r2SCAN shifted to the HSE06 gap gives K2TlYO4 (#10) a direct optical absorption onset E_onset at 1 μm⁻¹ of 2.96 eV, a calculated absorption onset energy minus bandgap of 0.32 eV, a direct optical absorption onset E_onset at 10 μm⁻¹ of 3.75 eV, a coefficient of direct absorption for 589 nm light of 0.00 per μm and an ideal solar cell efficiency for a 0.5 μm thick absorber with direct absorption only of 4.5 %.